DFT results

compound	symmetry	method	mean width of the phonons, as a share of their frequency, at 300 K by the Boltzmann equation in r2SCAN [%]
Tl3AsS3	R3m	Boltzmann equation in r2SCAN+rVV10	9.11
Hg2CdS3	Cc	Boltzmann equation in r2SCAN+rVV10	9.54
TlNbTeO6	Ima2	Boltzmann equation in r2SCAN	18.27